crystal  symmetry  case  method  remark  cleaving energy [J m-2]
SnZrF6  P2/c  sheet, 1 layer  rev-vdW-DF2  -  0.41
arsenic(III) telluride (As2Te3)  C2/m  2D sheet, 3 layers  PET-OMat-S+D3(BJ) (machine-learned potential)  -  0.58
Mo1 Se2 Te2 W1  Pmn2_1  2D sheet, 2 layers  PBE+D3(BJ)  -  0.50
Bi1 Cd1 Cl1 O2  P2_1/m  2D sheet, 2 layers  MACE-MPA-0+D3(BJ) (machine-learned potential)  -  0.93
Bi1 Ca1 F1 S2  P4/nmm  2D sheet, 1 layer  PBE+D3(BJ)  -  0.66
S1 Se1 Sn1  C2/m  2D sheet, 2 layers  r²SCAN+D3(BJ)  -  0.30
α-PtO2  P-3m1  sheet, 1 layer  vdW-DF-C09  -  0.64
TiOBr  Pmmn  sheet, 2 layers  rev-vdW-DF2  doubtful  0.23
In2 S1 Se1  Cm  2D sheet, 2 layers  PET-OMat-S+D3(BJ) (machine-learned potential)  -  0.32
molybdic oxide-II  -  2D sheet, 1 layer  vdW-DF-cx  -  0.36
GaS  R3m  sheet, 2 layers  PET-OMAD-S+D3(BJ) (machine-learned potential)  -  0.46
gamma-InSe  R3m  sheet, 2 layers  PBE+D3(BJ)  -  0.31
BiSbSeTe2  R3m  sheet, 3 layers  PBE+D3(BJ)  -  0.45
alpha-tin(II) selenide  Pnma  2D sheet, 2 layers  optB86b-vdW  -  0.57
Cr1 H2 O2  Cmc2_1  2D sheet, 1 layer  r²SCAN+rVV10  not the ground state  0.86
Nb2WMoS8  Cm  sheet, 2 layers  PBE+D3(BJ)  -  0.62
Zn2PBr  R3m  sheet, 1 layer  DFT (LDA)  -  0.20
cuprous chloride (CuCl)  P4_2/ncm  2D sheet, 4 layers  PET-OMat-S+D3(BJ) (machine-learned potential)  -  0.35
tin zinc oxide Sn2ZnO3  P2_1/m  2D sheet, 2 layers  PBE+D3  -  0.17
tungsten molybdenum telluride WMoTe4  Cm  2D sheet, 1 layer  PET-OMat-S+D3(BJ) (machine-learned potential)  -  0.57
Hf1 S2 Se2 Sn1  Pm  2D sheet, 2 layers  PET-OMat-S+D3(BJ) (machine-learned potential)  -  0.36
Ga2 Se1 Te1  R3m  2D sheet, 3 layers  r²SCAN+D3(BJ)  -  0.28
CdCl2-type cobalt dichloride  -  2D sheet, 3 layers  r²SCAN+rVV10  -  0.24
TiSSe  P3m1  sheet, 2 layers  PBE+D3(BJ)  -  0.56
3R-MoSSe  R3m  sheet, 2 layers  PBE+D3(BJ)  -  0.61
In1 Sb1 Se1 Te2  R3m  2D sheet, 1 layer  MACE-MPA-0+D3(BJ) (machine-learned potential)  -  0.47
boron nitride (BN)  Fmm2  2D sheet, 5 layers  rev-vdW-DF2  -  0.32
cadmium(II) chloride (CdCl2)  R-3m  2D sheet, 2 layers  PBEsol+D3  -  0.30
tungsten molybdenum sulfide W2MoS6  Cm  2D sheet, 2 layers  r²SCAN+D3(BJ)  -  0.47
niobium tantalum oxide NbTaO4  Cm  2D sheet, 2 layers  DFT (LDA)  -  0.32
Br2 Co1 Cr1 S2  Pmm2  2D sheet, 2 layers  DFT (LDA)  -  0.24
Bi1 Sb1 Se2 Te1  R3m  2D sheet, 1 layer  optB88-vdW  -  0.41